Simulation summary

With r2SCAN+rVV10, we obtain for Zn4Sb2Te3 (P-4m2) a density of 5.50 g/cm³, an energy above competing phases of 45 meV/atom and a cohesive energy of 2.53 eV/atom. With r²SCAN, we obtain for Sc8SbTe3 (Pm) a mean Bader basin volume (Sc) of 16.5 Å³, a mean Bader basin volume (Sb) of 38.6 Å³ and a mean Bader basin volume (Te) of 37.3 Å³. With r²SCAN, we obtain for La3Rh2Sn7 (Cmmm) a colour CIELAB (L*) of 78, a colour CIELAB (a*) of -1, a colour CIELAB (b*) of 4 and a colour CIELAB (C*) of 4. Calculations on Y5Ru3 (I4/mcm) with r²SCAN yield a volume of 23.6 Å³ per atom. With r2SCAN+rVV10, we obtain for cubic NaCl(100) on a cubic Cu3TaSe4(100) substrate a shortest distance across of 2.44 Å. Calculations on Cs3Er2YS6 (C2/m) with r2SCAN+rVV10 (remark: 4f levels left out) yield an energy above hull of 3 meV/atom and a density of 4.98 g/cm³. Calculations on Sc4RuPt3 (P4/mmm) with r²SCAN yield an absorption of a small sphere in water (400 to 700 nm) of 25 μm²/μm³ and an absorption of a small sphere in water (700 to 1350 nm) of 5.2 μm²/μm³. With r²SCAN, we obtain for Ti2PtSi2 (C2/m) an interband ε2 (0.5 eV) of 55, an interband ε2 (0.75 eV) of 43, an interband ε2 (1 eV) of 36, an interband ε2 (1.25 eV) of 35, an interband ε2 (1.5 eV) of 24 and an interband ε2 (2 eV) of 21. With HSE06, we obtain for Na2PbUF8 (Pmmm) a calculated least direct gap of 3.60 eV. With r²SCAN, we obtain for Sc4NiPdCu2 (R-3m) a resistivity times mean free path along worst axis of 9.35 ×10⁻¹⁶ Ω m². Calculations on ScMg2In4 (Cmmm) with r²SCAN yield a shear modulus of 26.7 GPa, a Young's modulus of 68.5 GPa, a Poisson ratio of 0.28, a density of 5.38 g/cm³, a hydrostatic bulk modulus of 52.1 GPa and a universal anisotropy index of 0.38. With HSE06, we obtain for the (0001) surface of Sr3(BO3)As (P63/mmc) (ending in half a plane of As over Sr, from the bulk band edges) a surface ionization energy of 5.88 eV.